Calculated properties

cubic MoGa4 (Im-3m, No. 229), (110)-oriented surface, terminated by 2 Ga over MoGa2 and, on the other side, terminated by MoGa2 over 2 Ga | DFT-r2SCAN | mean E_surf 1.50 J m⁻² | tensile surface stress averaged over both faces and all in-plane directions -0.1 N/m